Simulation summary

Within HSE06, BGSe in No. 7 is found to have a conventional cell volume of 650.4 Å³ and a number of atoms in the cell of 24.
Within r²SCAN, Ba2O3Sn in No. 173 is found to have a conventional cell volume of 251.5 Å³ and a number of atoms in the cell of 12.